Bi1 Cs2 Na1 in F-43m by DFT-HSE06 -> computed VBM–CBM gap 0.80 eV
Mg1 Po6 Te2 in P4/nmm by DFT-r2SCAN -> volume per atom 37.3 Å³ per atom
HfO2 in Pca21, +2% biaxial strain in the (001) plane by DFT-PBEsol -> static dielectric constant ε0 23.8; vs expt.: HfO2 (orthorhombic ferroelectric, Pca21): static permittivity 30 (approximate value, polycrystalline film)
Au4 La3 Si4 in Immm by DFT-r2SCAN -> formation enthalpy -0.74 eV atom⁻¹
S1 Se1 Sn1 in P63mc, 2D form, 1 layer thick by PET-MAD-S 1.6+D3(BJ) (machine-learned potential) -> cleavage energy Ecl 0.30 J/m2
rubidium germanium bromide in Pna21 by r2SCAN+rVV10 (remark: without LO-TO splitting) -> highest phonon wavenumber at q = 0 (without LO–TO splitting) 216 cm^-1
Mn4Fe3ZnC2 in Pmmm by DFT-r2SCAN -> volume per atom 11.8 Å³ per atom
lithium tetrachloroiodate in P-1 by r2SCAN+D4, harmonic -> lowest optical phonon frequency ω_opt(Γ) in r2SCAN (< 0 if imaginary) 71 cm^-1, highest Γ-point phonon frequency without LO-TO splitting (r2SCAN) 357 cm^-1, lowest cell-doubling phonon frequency (r2SCAN, negative if imaginary) 27 cm^-1, frequency of the most unstable phonon mode from r2SCAN (negative, or 0 if all modes are stable) 0 cm^-1, upper limit of the r2SCAN phonon spectrum 383 cm^-1, r²SCAN mean phonon frequency 158 cm^-1
Ag1 Al3 Cu1 in P3m1 by DFT-PBEsol -> volume per atom 16.0 Å³ per atom
Bi3 Cs1 Hg1 Mg3 in Pmm2 by r2SCAN+rVV10 -> formation enthalpy -0.38 eV atom⁻¹
Ca2 I1 Ir1 Ni1 in P-6m2 by DFT-r2SCAN -> site magnetic moment (max.) 0.14 μ_B, saturation magnetization 0.01 T, Fermi-level spin polarization magnitude 73 %, energy gain of the FM state over the most stable alternative spin configuration 5 meV per magnetic atom
C1 Ge1 Li6 N2 in Imm2 by DFT-HSE06 -> computed direct band gap 2.59 eV
ordered Zr0.5Ti0.5Se2 in P2/m, 2D form, 1 layer thick by PBE+D3(BJ) -> cleavage energy Ecl 0.51 J/m2
Cl1 I2 O6 Y1 in R-3m by r2SCANh -> volume per atom 19.3 Å³ per atom
GeSiAs2 in P63/mmc by r2SCAN+rVV10, averaged at 300 K -> direction-averaged hole mass 0.281 m_0
Al3 Ir1 Ni1 Ru1 in P4mm by DFT-PBEsol -> volume per atom 12.8 Å³ per atom
Sc3CuC in Pm-3m by r2SCAN+rVV10 -> total magnetic moment per atom 0.33 μB/atom
Fe2 Mg1 Na1 O4 in R-3m by DFT-r2SCAN -> site magnetic moment (max.) 3.56 μ_B, saturation magnetization 0.00 T, Fermi-level spin polarization magnitude 0.0 %
Br1 Cl5 Cr1 Mn2 in Pmn21 by r2SCAN+U+rVV10 -> volume per atom 22.8 Å³ per atom
Ba1 Ca1 Sn1 in Pnma by r2SCAN+rVV10 -> shear modulus of elasticity 20 GPa, elastic modulus 50 GPa
F6 Hg1 Mn1 in R-3 by DFT-PBE -> total magnetic moment per atom 0.38 μB/atom
K3 Na1 O7 V2 in C2/m by r2SCAN+rVV10 -> formation enthalpy -2.50 eV atom⁻¹
GaAlBP3 in P3m1 by PBE+D3 -> me* 0.43 m_0
Co2GaAl in P4/mmm, +0.8% biaxial strain in the (100) plane by WC -> computed VBM–CBM gap 0.00 eV